Computed values

[r2SCAN] Pb₉Cd₃Se₄S₂Te₆ (#12): mean separation ⟨d⟩ between selenium and its 6 closest neighbors = 3.085 Å, mean separation ⟨d⟩ between sulfur and its 6 closest neighbors = 3.025 Å